r2SCAN meta-GGA gives Ba2NbSnO6 (Fm-3m) a volume of the conventional unit cell (40 atoms) of 597.8 Å³ and a volume per atom of 14.95 Å³.